DFT results

With DFT-HSE06, we obtain for orthorhombic BePbS2 (space group #26) a unit cell volume of 189.8 Å³ and a number of formula units Z of 2.
With PET-OMat-S (machine-learned potential), we obtain for hexagonal TaNb2N3 (space group #190) a unit cell volume of 139.9 Å³, a number of atoms in the cell of 12 and a volume per atom of 11.66 Å³.
Calculations on monoclinic Zr5TiN6 (space group #12) with DFT-PBEsol yield a unit cell volume of 274.8 Å³ and a number of atoms in the cell of 24.
Calculations on tetragonal BaMg2AgZn (space group #107) with DFT-r2SCAN yield a unit-cell volume of 262.9 Å³, a number of formula units Z of 2 and a volume per atom of 26.29 Å³.
With DFT-PBEsol, we obtain for orthorhombic Ag3Si (space group #65) a unit-cell volume of 129.4 Å³ and a number of formula units Z of 2.
With DFT-r2SCAN, we obtain for Al6SbAs5 (space group Cm) a unit cell volume (24 atoms) of 594.2 Å³ and a volume per atom of 24.76 Å³.
With DFT-PBEsol, we obtain for AuAg2In (space group P-6m2) a volume of the unit cell of 72.71 Å³, a number of formula units Z of 1 and a volume per atom of 18.18 Å³.
Calculations on cubic BaSrHfTiO6 (space group #216) with SevenNet-l3i5 (machine-learned potential) yield a volume of the unit cell of 543.2 Å³ and a number of formula units Z of 4.
Calculations on tetragonal BaGeAs2 (space group #122) with DFT-r2SCAN yield a unit cell volume of 456.0 Å³ and a number of formula units Z of 4.
With DFT-PBEsol, we obtain for orthorhombic PbSnO3 (lead metastannate) (space group #74) a volume of the unit cell of 270.4 Å³ and a number of atoms in the cell of 20.
Calculations on triclinic CoFeF7 (space group #2) with DFT-r2SCAN yield a unit-cell volume of 220.9 Å³, a number of atoms in the cell of 18 and a volume per atom of 12.27 Å³.
Calculations on PtAl5 (space group P4/mmm) with MACE-MPA-0 (machine-learned potential) yield a conventional cell volume (Z = 1) of 95.84 Å³ and a volume per atom of 15.97 Å³.
Calculations on chalcopyrite silver aluminum ditelluride with DFT-r2SCAN yield a unit cell volume of 491.7 Å³, a number of formula units Z of 4 and a volume per atom of 30.73 Å³.
Calculations on Li4Ba3Sb4 (space group Immm) with r²SCAN+rVV10 yield a unit cell volume of 628.5 Å³ and a number of atoms in the cell of 22.
Calculations on tetragonal K3MgCl5 (space group #140) with r²SCAN+rVV10 yield a conventional cell volume of 977.8 Å³ and a number of formula units Z of 4.
With rVV10, we obtain for Bi2Te3-type indium sesquitelluride a cell volume (hexagonal axes, 15 atoms) of 483.1 Å³.
Calculations on sphalerite-type cadmium(II) selenide with PET-OMAD-S (machine-learned potential) yield a unit-cell volume (Z = 4) of 225.2 Å³.
With r²SCAN+rVV10, we obtain for monoclinic BaAg2GeSe3S (space group #8) a unit cell volume (16 atoms) of 408.0 Å³.
Calculations on monoclinic BaPbC4N4S4 (space group #5) with DFT-PBEsol yield a volume of the unit cell of 551.2 Å³, a number of formula units Z of 2 and a volume per atom of 19.68 Å³.
Calculations on cubic Sc4RhCu3 (space group #229) with DFT-r2SCAN yield a volume of the unit cell (16 atoms) of 269.6 Å³.
Calculations on V3Rh (space group Pm-3n) with DFT-r2SCAN yield a unit-cell volume of 107.0 Å³, a number of formula units Z of 2 and a volume per atom of 13.37 Å³.
With DFT-r2SCAN, we obtain for orthorhombic WNi2RhPt2 (space group #26) a unit-cell volume of 162.6 Å³ and a number of atoms in the cell of 12.
With PET-MAD-S 1.6 (machine-learned potential), we obtain for orthorhombic La8In6AlTl (space group #42) a conventional cell volume of 2013 Å³ and a number of atoms in the cell of 64.
Calculations on V3Mn6Al2Ga (space group Immm) with SevenNet-0 (machine-learned potential) yield a conventional cell volume of 295.1 Å³, a number of formula units Z of 2 and a volume per atom of 12.30 Å³.
With PET-MAD-S 1.6+D3(BJ) (machine-learned potential), we obtain for monoclinic CO2 (carbon dioxide) (space group #5) a unit cell volume of 216.5 Å³ and a number of atoms in the cell of 24.
With DFT (LDA), we obtain for B2CS (space group I-42d) a unit cell volume of 137.0 Å³ and a number of formula units Z of 4.
Calculations on rhombohedral MoFeIrSi (space group #160) with DFT-r2SCAN yield a unit cell volume (hexagonal axes, Z = 3) of 158.9 Å³ and a volume per atom of 13.24 Å³.
Calculations on Sr2ZrSnO6 (space group P4/mmm) with SevenNet-l3i5 (machine-learned potential) yield a volume of the unit cell of 143.3 Å³ and a number of atoms in the cell of 10.
With DFT-PBEsol, we obtain for orthorhombic Mg2RuGa (space group #44) a unit cell volume of 126.7 Å³ and a number of atoms in the cell of 8.
Calculations on cubic TiCoBi (space group #216) with DFT-r2SCAN yield a unit cell volume of 214.6 Å³, a number of atoms in the cell of 12 and a volume per atom of 17.88 Å³.
With SCAN, we obtain for cubic Hf3ZrO (space group #221) a volume of the conventional unit cell (Z = 1) of 90.05 Å³.
Calculations on orthorhombic Sc6Ag5Zn (space group #65) with DFT-r2SCAN yield a unit cell volume of 472.8 Å³ and a number of atoms in the cell of 24.